* monoclinic BiBO3 (space group #14), element: O, site: O3: BSE on r²SCAN depth of the O K edge's first peak under the conduction band by the Bethe-Salpeter equation -0.1 eV, linear dichroism of the O K edge 2.24 Mb